{"formula": "CsCa(N3)3·H2O", "sg": "P-1, no. 2", "case": "substitutional Cl on the O site, chemical potential limit: equilibrium with host decomposition phases", "xc": "r2SCAN with HSE06 band edges", "formation energy with Fermi level in mid gap [eV]": 2.26}
{"formula": "Mg2GaSbN4", "sg": "Pmn21", "case": "Li on Mg's site, in equilibrium with the phases into which the crystal would decompose", "xc": "r2SCAN with HSE06 band edges", "remark": "further charges may be stable", "formation energy with Fermi level in mid gap [eV]": 1.99}
{"formula": "CaYCuTeSe2", "sg": "Cmcm, no. 63", "case": "substitutional Sm on the Ca site, at the chemical potential limit most favorable to the defect", "xc": "r2SCAN+rVV10 with HSE06 band edges", "formation energy with Fermi level in mid gap [eV]": 0.41}
{"formula": "alpha-AgI3O8", "case": "substitutional Li on the Ag site, Wyckoff position 2a at (0, 0, 0), chemical potentials set by the host's decomposition phases", "xc": "r2SCAN with HSE06 band edges", "formation energy with Fermi level in mid gap [eV]": 0.18}
{"formula": "Mg3MoN4", "sg": "Pmn21, no. 31", "case": "Mo antisite on the Mg site, 4b site (0.25, 0.33, 0.5), in equilibrium with the compound's decomposition products", "xc": "r2SCAN with HSE06 band edges", "formation energy with Fermi level in mid gap [eV]": 3.29}
{"formula": "scheelite-type ScVO4", "sg": "I41/a, no. 88", "case": "substitutional Pr on the Sc site, at the chemical potential limit most favorable to the defect", "xc": "r2SCAN with HSE06 band edges", "remark": "further charges may be stable", "formation energy with Fermi level in mid gap [eV]": 0.99}
{"formula": "hexagonal La2O3", "sg": "P-3m1", "case": "Mg on La's site, in the growth that favours it most", "xc": "r2SCAN with HSE06 band edges", "remark": "further charges may be stable", "formation energy with Fermi level in mid gap [eV]": 0.64}
{"formula": "monoclinic Cu2SiS3", "sg": "Cc", "case": "Al on Si's site, in the growth that favours it most", "xc": "r2SCAN with HSE06 band edges", "formation energy with Fermi level in mid gap [eV]": -0.04}
{"formula": "Ga2Si2O7", "sg": "P21/c, no. 14", "case": "Si antisite on the Ga site, at the chemical potential limit most favorable to the defect", "xc": "r2SCAN with HSE06 band edges", "remark": "further charges may be stable", "formation energy with Fermi level in mid gap [eV]": 0.46}
{"formula": "perovskite YGaO3", "sg": "Pnma, no. 62", "case": "substitutional Cr on the Ga site, at the chemical potential limit most favorable to the defect", "xc": "r2SCAN with HSE06 band edges", "remark": "Its formation energy is below zero at every Fermi level, so either the crystal takes up this defect in bulk, or a competing phase that would limit it isn't listed", "formation energy with Fermi level in mid gap [eV]": -0.18}
{"formula": "CdSnP2 chalcopyrite", "case": "substitutional Fe on the Sn site, at the chemical potential limit most favorable to the defect", "xc": "r2SCAN+rVV10 with HSE06 band edges", "formation energy with Fermi level in mid gap [eV]": 1.92}
{"formula": "MoTe2", "sg": "P-6m2, no. 187", "case": "substitutional W on the Mo site, Wyck. 2h, x/a = 1/3, y/b = 2/3, z/c = 0.32, growth limit with the lowest defect E_f", "xc": "r2SCAN+rVV10 with HSE06 band edges", "remark": "further charges may be stable", "formation energy with Fermi level in mid gap [eV]": 0.14}
{"formula": "Cs3ZnH5", "sg": "I4/mcm", "case": "interstitial Zn, in equilibrium with the phases into which the crystal would decompose", "xc": "r2SCAN with HSE06 band edges", "remark": "further charges may be stable", "formation energy with Fermi level in mid gap [eV]": 1.93}
{"formula": "PtTeSe4", "sg": "C2/m", "case": "interstitial Se, in the growth that favours it most", "xc": "r2SCAN+rVV10 with HSE06 band edges", "remark": "further charges may be stable", "formation energy with Fermi level in mid gap [eV]": 0.94}
{"formula": "Ga3VO7", "sg": "R3m, no. 160", "case": "O vacancy, 9b lattice site, (x, y, z) = (0.2, 0.8, 0.77), growth limit where this defect forms most easily", "xc": "r2SCAN with HSE06 band edges", "remark": "further charges may be stable; The perfect crystal gains by a distortion that a defect or a carrier set off in another calculation, so it is probably unstable at 0 K, and these numbers are for the undistorted form", "formation energy with Fermi level in mid gap [eV]": 0.59}
{"formula": "YMo2SbO9", "sg": "C2/c, no. 15", "case": "H interstitial defect, at the chemical potential limit most favorable to the defect", "xc": "r2SCAN with HSE06 band edges", "formation energy with Fermi level in mid gap [eV]": 0.78}
{"formula": "1T-HfS2", "case": "Hf interstitial, at the chemical potential limit most favorable to the defect", "xc": "r2SCAN+rVV10 with HSE06 band edges", "remark": "further charges may be stable", "formation energy with Fermi level in mid gap [eV]": -2.40}
{"formula": "BaCuSi2P3", "sg": "P21/m, no. 11", "case": "Ba vacancy, at the chemical potential limit most favorable to the defect", "xc": "r2SCAN with HSE06 band edges", "remark": "further charges may be stable", "formation energy with Fermi level in mid gap [eV]": 2.00}
{"formula": "SrAu2O4", "sg": "I41/a, no. 88", "case": "substitutional Co on the Sr site, chemical potential limit: equilibrium with host decomposition phases", "xc": "r2SCAN with HSE06 band edges", "formation energy with Fermi level in mid gap [eV]": 3.81}
{"formula": "Ag2GeO3", "sg": "P212121, no. 19", "case": "substitutional F on the O site, Wyckoff position 4a at (0.15, 0.92, 0.96), chemical potentials set by the host's decomposition phases", "xc": "r2SCAN with HSE06 band edges", "formation energy with Fermi level in mid gap [eV]": 0.82}
{"formula": "orthorhombic BaZn2As2", "case": "As antisite on the Zn site, 4c site (0.05, 0.25, 0.62), most favorable growth conditions for this defect", "xc": "r2SCAN with HSE06 band edges", "formation energy with Fermi level in mid gap [eV]": 1.60}
{"formula": "gamma-Y2Si2O7", "sg": "P21/c", "case": "Al on Si's site, in the growth that favours it most", "xc": "r2SCAN with HSE06 band edges", "remark": "further charges may be stable", "formation energy with Fermi level in mid gap [eV]": 0.15}
{"formula": "rhombohedral BaBiO3", "case": "substitutional C on the O site, at the chemical potential limit most favorable to the defect", "xc": "r2SCAN with HSE06 band edges", "remark": "further charges may be stable", "formation energy with Fermi level in mid gap [eV]": 8.23}
{"formula": "X1 phase Y2SiO5", "case": "substitutional F on the O site, Wyckoff site 4e at 0.11, 0.12, 0.94, growth conditions giving the lowest defect formation energy", "xc": "r2SCAN with HSE06 band edges", "remark": "further charges may be stable", "formation energy with Fermi level in mid gap [eV]": -0.43}